Simulation summary

[DFT-r2SCAN] AlFeS7Sm3 (P63): rms displacement along one axis at 298 K (Sm) = 0.093 Å, rms displacement along one axis at 298 K (Fe) = 0.109 Å, rms displacement along one axis at 298 K (Al) = 0.089 Å, rms displacement along one axis at 298 K (S) = 0.092 Å
[DFT-r2SCAN] sulvanite-type copper tantalum selenide (P-43m): rms displacement along one axis at 298 K (Cu) = 0.120 Å, rms displacement along one axis at 298 K (Ta) = 0.081 Å, rms displacement along one axis at 298 K (Se) = 0.101 Å